Simulation summary

- Ti5VCrBi [Pmm2], double counting: fixed, bands: pbesol, kelvin: 300: PBEsol+DMFT at 300 K with a fixed double counting share of the density of states projected onto magnetic ions at the poorer gap edge in dynamical mean-field theory (0 if there is no gap or a wide band sets it) 0.00 %
- Y₃Ga₂Sn₃ [Cmcm]: DFT (r2SCAN) heat of formation -0.7 eV/atom
- a-GeTeSe (atomic ratio Ge:Te:Se = 40:36:24): r²SCAN+rVV10 (remark: a learned potential made the glass; its conductivities tend to be high) glass-limit thermal conductivity at 300 K from Cahill's formula 0.29 W/(m K), high-temperature limit of the Cahill-Pohl minimum thermal conductivity 0.30 W/(m K), vL 2.49 km s⁻¹, shear wave speed 1.37 km s⁻¹
- Li₂MnTiO₄ [I-4m2]: r²SCAN+U shifted to the HSE06 gap calculated optical absorption onset relative to Eg 0.95 eV, direct-transition absorption onset at α = 10 × 10⁴ cm⁻¹ 2.39 eV, α_dir(589 nm) 0.020 per μm, ideal solar cell efficiency for a 0.5 μm thick absorber with direct absorption only 8.7 %
- La₂PdZn₄Al₃ [P-4m2]: DFT (r2SCAN) absorption cross section per unit volume of a small sphere in water from 400 to 700 nm 18 μm²/μm³, absorption cross section per unit volume of a small sphere in water from 700 to 1350 nm 4.9 μm²/μm³
- CaLaPdAu [Amm2]: DFT (r2SCAN) free-carrier plasma frequency 3.96 eV, root-mean-square Fermi velocity 4.87 ×10⁵ m/s, electrical resistivity times electron MFP 16.2 ×10⁻¹⁶ Ω m², ħω_p,min 2.97 eV, maximum Drude plasma frequency 4.52 eV, ρ × λ (best axis) 13.3 ×10⁻¹⁶ Ω m²
- NaBaSF [P4/nmm]: PET-MAD-S 1.6 (machine-learned potential) volume per atom 23 A^3/atom
- AuInSn2 [Cmcm]: DFT (r2SCAN) free-carrier plasma frequency 6.37 eV, root-mean-square Fermi velocity 9.98 ×10⁵ m/s, electrical resistivity times electron MFP 12.6 ×10⁻¹⁶ Ω m², ħω_p,min 4.77 eV, maximum Drude plasma frequency 7.22 eV, ρ × λ (best axis) 10.3 ×10⁻¹⁶ Ω m²
- (100)-oriented Heusler Cu₂HfAl surface, HfAl termination above 2 Cu: DFT (r2SCAN) E_vac − EF 4.0 eV
- (12-32)-oriented Na₄Tl₄Al₆Si₆O₂₄BrF surface [R3]: DFT (r2SCAN) (remark: perhaps lowered by a distortion) surface energy 1.1 J/m^2
- HfZrO4 [Pc], La on Zr's site next to Ta on Hf's site, an ordered alloy: hybrid DFT (HSE06) ε(+1/0) − Ev 0.57 eV, Ec − ε(+1/0) 5.02 eV, ε(0/-1) − Ev 4.78 eV, Ec − ε(0/-1) 0.80 eV
- Sr₄Pd [I4/mmm]: r²SCAN+rVV10 reflectance (λ = 450 nm) 50 %, reflectance (λ = 550 nm) 68 %, reflectance (λ = 633 nm) 68 %, reflectance (λ = 650 nm) 67 %